First-principles data

r²SCAN run on CaZn5 (space group Cmcm) finished: resistivity times mean free path along worst axis = 17.4 ×10⁻¹⁶ Ω m²
r²SCAN run on La2Ni4InSi3 (space group P-4m2) finished: width of hyperbolic range = 0.00 eV, mean interband ε2 from 800 to 2500 nm = 27
r²SCAN run on Cs6Au4H (space group P4/mnc) finished: states at the Fermi level per eV per atom of its element (Au 5d) = 0.011, states at the Fermi level per eV per atom of its element (H 1s) = 0.075
r2SCAN+rVV10 run on Th3P4-type Th3As4, neutral v_As center, As-rich finished: unrelaxed formation energy = 3.46 eV
r2SCAN+U run on Cu2MnO5 (space group P-1) finished: elastic constant (C11) = 148 GPa, elastic constant (C12) = 74.2 GPa, elastic constant (C13) = 70.4 GPa, elastic constant (C22) = 154 GPa, elastic constant (C23) = 71.6 GPa, elastic constant (C33) = 174 GPa
r²SCAN run on D8m V5Si3 finished: reflectance (450 nm) = 50 %, reflectance (550 nm) = 52 %, reflectance (633 nm) = 54 %, reflectance (650 nm) = 54 %
Meep, on r2SCAN run on BaSr2O (space group Fd-3m) finished: wire-grid extinction ratio at 193 nm = -0.2 dB, wire-grid transmittance at 193 nm = 20 %
r2SCAN+rVV10 run on La6YS8 (space group Fm-3m) finished: mean Bader basin volume (La) = 22.4 Å³, mean Bader basin volume (Y) = 14.8 Å³, mean Bader basin volume (S) = 30.6 Å³
r2SCAN and r2SCAN+rVV10 run on Ba2CuO2Br (space group R-3m) finished: highest polar longitudinal frequency = 688 cm-1
r²SCAN run on defect-spinel Al2S3, (110) face, a half layer of Al termination above Al3S6 finished: calculated gap at face = 2.07 eV
r²SCAN run on NiPtZn3Sn2 (space group P63/mmc), dilute Bi solute (remark: it replaces Sn) finished: heat of solution at saturation = 0.60 eV, change of volume = 5.4 Å³ per solute atom
r²SCAN run on Be2Zn3Se3Te2 (space group Cm) finished: energy of formation = -0.70 eV/atom
r²SCAN run on PuCuIn5 (space group P4/mmm) finished: states at Fermi level with spin-orbit coupling = 0.68 per eV per atom
r²SCAN run on TaCoRuGa (space group F-43m) finished: electrons per atom (filled shells, Ta 5d) = 3.9, band centre from the Fermi level (filled shells, Ta 5d) = -3.36 eV, electrons per atom (filled shells, Co 3d) = 7.8, band centre from the Fermi level (filled shells, Co 3d) = -2.52 eV, electrons per atom (filled shells, Ru 4d) = 7.4, band centre from the Fermi level (filled shells, Ru 4d) = -3.02 eV
r2SCAN+rVV10 run on Al(001) on Mo2C(111) (ζ-Fe2N structure) (remark: this method failed its lab check) finished: work of separation = 3.40 J/m², work of adhesion (at most twice the metal's surface energy) = 2.39 J/m², contact angle = 0 degrees
r²SCAN run on LaZn3Ge (space group Cmcm) finished: superconducting gap = 0.022 meV, London penetration depth = 50 nm, coherence length = 5100 nm, Sommerfeld coefficient with phonon enhancement = 4.7 mJ/(K² mol of formula units), states of both spins at Fermi level = 0.29 per eV per atom, plasma energy = 4.6 eV